[r2SCAN] Pd4ZnAl3 (R3): energy width of the hyperbolic regime = 0.00 eV, C* = 13, L* colour parameter = 78, CIE a* = 2, b* = 13, plasma energy (minimum over polarisation directions) = 5.57 eV
[BEEF-vdW] ZnPt7 (Fm-3m, no. 225): enthalpy of formation = -0.19 eV/atom
[r2SCAN] IrRuBaO6 (P312, no. 149): theoretical minimum direct band gap = 0.59 eV
[r2SCAN+U+rVV10] CoTlCl4 (P-1, no. 2): energy separation to the next valence band of the same spin = 0.00 eV